Calculated properties

| Crystal | Space group | Functional | Remark | top zone-centre optical mode [1/cm] |
|---|---|---|---|---|
| CuHf2As3 | P-4m2 | PBEsol | without LO-TO splitting | 223 |